First-principles data

When LaMgPtZn2 (Imm2) is calculated with r2SCAN, the elastic constant C44 is 37.6 GPa, the elastic constant C55 is 34.7 GPa and the elastic constant C66 is 26.4 GPa.

When FeCr2B2 (#71) is calculated with r2SCAN, the C_abs/V of a small sphere in water (400–700 nm) is 10 μm²/μm³ and the C_abs/V of a small sphere in water (700–1350 nm) is 3.9 μm²/μm³.

We ran LDA on Ti2CO (#160) and found that its average DOS within approximately ±0.2 eV of the Fermi level is 0.219 states/eV per atom and its average Fermi velocity is 2.938 10⁵ m/s.

When a Sb-on-Se substitution in BaSe3 (barium triselenide) (#113) (Wyckoff site 2c, atomic coordinates 0, 0.5, 0.17) is calculated with r2SCAN+rVV10 with HSE06 band edges, the 300 K emission peak width (FWHM) for capture of a CBM electron by the 0 charge state is 0.35 eV.

We ran r2SCAN on Li2MnHfS4 (P2/m) and found that its AFM–PM transition temperature TN is 37 K, its magnetic transition temperature from mean-field theory (MFT) is 56 K, its Curie–Weiss temperature is -74 K, its bandwidth of spin-wave excitations is 6.3 meV, its speed of the fastest magnons is 4.9 km/s and its magnon velocity (minimum) is 0.90 km/s.

We ran r2SCAN+rVV10 on SrPuO2I (P21/m) and found that its effective electron mass in the b direction is 39 m_0.

When VTiNa2O5 (#36) is calculated with r2SCAN+U, the opposite-spin valence band edge below the VBM is 1.56 eV and the opposite-spin conduction band edge above the CBM is 0.41 eV.

We ran HSE06 on PtMgTeO6 (#102) and found that its theoretical direct gap Eg^dir is 2.36 eV, its theoretical band gap with SOC is 2.44 eV and its theoretical minimum direct band gap with spin-orbit coupling is 2.44 eV.

When Bi2TlCl7 (#2) is calculated with r2SCAN+rVV10, the elastic constant C44 is 9.4 GPa, the elastic constant C55 is 9.2 GPa, the elastic constant C66 is 8.3 GPa, the elastic constant C14 is 0.0 GPa, the elastic constant C15 is 0.4 GPa and the elastic constant C16 is -0.1 GPa.

When ordered Cd0.25Zn0.75Se0.75Te0.25 (#8) is calculated with PBEsol, the vt (polycrystal) is 1.986 km/s and the elastic-constant Debye temperature TD is 226.2 K.

We ran r2SCAN on Y2MoO12Se3 (#2) and found that its minimum selenium–oxygen bond distance d_min is 1.67 Å, its minimum molybdenum–oxygen bond distance d_min is 1.74 Å and its minimum yttrium–oxygen bond distance d_min is 2.30 Å.

When a Cl-on-S substitution next to an O-on-S substitution in tungstenite (tungsten disulfide) (#194) is calculated with HSE06 (remark: shallow levels aren't counted), the highest stable q is 1 e and the minimum stable defect charge q is 0 e.

When MoWVNb (#216) is calculated with r2SCAN, the optical reflectivity R at 450 nm is 58 %, the optical reflectivity R at 550 nm is 58 %, the optical reflectivity R at 633 nm is 59 % and the optical reflectivity R at 650 nm is 59 %.

When Bi substituting for Mo in WMoS2Te2 (P21/m) (1 in 4) is calculated with LDA, the average DOS within approximately ±0.4 eV of the Fermi level is 0.390 states/eV per atom.

When Ga2Se2S (Cm) is calculated with GW (G₀W₀@r2SCAN), the theoretical band gap is 2.11 eV.

When La2ZrSe5 (Pnma) is calculated with r2SCAN+rVV10, the rms vibrational amplitude of lanthanum along a single axis at T = 298 K is 0.089 Å, the rms vibrational amplitude of zirconium along a single axis at T = 298 K is 0.083 Å and the rms vibrational amplitude of selenium along a single axis at T = 298 K is 0.090 Å.